Simulation summary

rhombohedral CdSnCl6 (R-3, no. 148) was studied in DFT-PBEsol, where its lowest optical phonon at the zone centre (negative if imaginary) equals 61.50 cm⁻¹.
trigonal Ti4Co2Pt3 (P-3m1, no. 164) was studied in DFT-r2SCAN, where its magnetic moment equals 0.4 μB/atom.
rhombohedral ScZrIrPtSb2 (R3m, no. 160) was studied in DFT-HSE06, where its calculated least direct gap equals 1.92 eV and its density equals 10.10 g/cm³.
tetragonal Y2Ti2O5Te2 (I4/mmm, no. 139) (at 300 K) was studied in r2SCAN+rVV10 (remark: metallic, and in good metals electrons carry most of the heat; the lattice part leaves out scattering by electrons, so may be too high), where its lattice thermal conductivity equals 6.0 W/(m K), its isotopically pure lattice thermal conductivity equals 6.0 W/(m K), its lattice thermal conductivity in 100 nm grains equals 4.0 W/(m K), its lattice thermal diffusivity equals 3.1 mm²/s, its isochoric heat capacity equals 1.94 MJ/(m³ K) and its heat capacity weighted anharmonic linewidth percent of frequency equals 2.8.
Within DFT-r2SCAN, tetragonal Hf2AuSi2 (P4/mbm, no. 127) is found to have an absorption of a small sphere in water (400 to 700 nm) of 11 μm²/μm³ and an absorption of a small sphere in water (700 to 1350 nm) of 4.5 μm²/μm³.
Mg3CdS3Se (Cm) was studied in DFT-PBEsol, where its lowest optical phonon at the zone centre (negative if imaginary) equals 55.44 cm⁻¹.
Within DFT-HSE06, trigonal Cd4Ta2O9 (P-3c1, no. 165) is found to have a formation energy of -2.0 eV/atom.
Within r2SCAN+rVV10, amorphous Ge38Si27Te35 (remark: a learned potential made the glass; this method failed its lab check; its conductivities tend to be low) is found to have a Allen-Feldman thermal conductivity (600 K) of 0.178 W/(m K).
Co5Al (Cmmm) was studied in DFT-r2SCAN, where its lowest optical phonon at the zone centre (negative if imaginary) equals 195.4 cm⁻¹.
IrPdO4 (Cmmm) (+2.25% biaxial strain in the (001) plane) was studied in SevenNet-0 (machine-learned potential), where its lowest optical phonon at the zone centre (negative if imaginary) equals 117.3 cm⁻¹.
Within DFT-r2SCAN, trigonal ordered Ba0.5Ca0.5PdGa (P-3m1, no. 164) (remark: metallic, and in good metals electrons carry most of the heat) is found to have a bulk over shear modulus of 4.23, a longitudinal sound speed of 3.50 km/s, a transverse sound speed of 1.48 km/s, a mean sound speed of 1.68 km/s, a Debye temperature of 174 K and a minimum lattice thermal conductivity of 0.44 W/(m K).
hexagonal BaPt3Au2(11-21) surface (P6/mmm, no. 191) (half a layer of Pt termination above BaPt2Au2) was studied in DFT-r2SCAN, where its outer atoms move out from slab middle (Pt) equals -0.44 Å.
Within DFT-r2SCAN, rhombohedral TaMo2Fe9 (R-3m, no. 166) is found to have a quadrupole coupling size (Mo) of 1.97 MHz and a highest NQR line (Mo) of 0.592 MHz.
Within DFT-r2SCAN, trigonal Ba3LaSb2O9 (P-3m1, no. 164) is found to have an interband ε2 (3 eV) of 0.51 and an interband ε2 (5 eV) of 0.67.
Within DFT (LDA), monoclinic ordered CsNa1.5Li0.5P (Pm, no. 6) is found to have an electron effective mass of 0.15 m_e.
Within DFT-r2SCAN, monoclinic LaPd3Ga9 (C2/m, no. 12) is found to have a plasma frequency of 4.31 eV, a rms Fermi velocity of 5.99 ×10⁵ m/s, a resistivity times mean free path of 17.5 ×10⁻¹⁶ Ω m², a lowest plasma frequency of 4.13 eV, a highest plasma frequency of 4.62 eV and a resistivity times mean free path along best axis of 15.5 ×10⁻¹⁶ Ω m².